Calculated properties

TmCoNi3B4 in C2, no spin by PBE => ρ 8.44 g/cc, D(E$_{F}$) 0.59 per eV per atom
2H-TaS$_{2}$ in P6$_{3}$/mmc, freestanding sheet, 3 layers by PBE+D3(BJ) => cleaving energy 0.55 J/m²
PbBiAuO$_{2}$ in Cmcm by r2SCAN+rVV10 => net magnetic moment μ 0.00 Bohr magnetons per atom
CaZn$_{2}$As$_{2}$ in P-3m1, at 4 GPa by r2SCAN => computed band-gap energy 0.96 eV
Y4Ge2C in I4/mmm by r2SCAN with spin-orbit coupling => E$_{g}$ (r2SCAN+SOC) 0.00 eV
TiIrGe in Pnma by r2SCAN => ρ 11.36 g/cc, formation energy with respect to competing phases -74 meV/atom, cohesive energy 5.99 eV per atom, D(E$_{F}$) 0.77 per eV per atom
MnS in P42/mnm by r2SCAN+rVV10 => ρ 3.31 g/cc, formation energy with respect to competing phases 36 meV/atom, cohesive energy 4.34 eV per atom [measured: MnS (Fm-3m): cohesive energy 4.03 eV per atom; MnS (α, Fm-3m): density 3.99 g/cm³ (pycnometry)]
Cu₂PtCl₆ (copper platinum chloride) in R3̄ by DD-r2SCANH with spin-orbit coupling => computed band-gap energy 1.82 eV
MgHgTe$_{2}$ in P3m1 by PBEsol (remark: doubtful: the gap is so narrow that the bands may be inverted) => m$_{e}$* 0.04 mₑ
Zr$_{2}$N$_{2}$Se in P6$_{3}$/mmc by r2SCAN+rVV10 => ρ 6.31 g/cc, formation energy with respect to competing phases -161 meV/atom
Sr$_{3}$YScO$_{6}$ in R-3c by r2SCAN => enthalpy of formation -3.37 eV per atom
B8 MnO, u: 6.2, double counting: following, kelvin: 600 by PBEsol+DMFT at 600 K with U = 6.2 eV => relative DMFT spectral weight of the magnetic ions at the poorer gap edge (taken as 0 for no gap or a gap set by a wide band) 0.0 %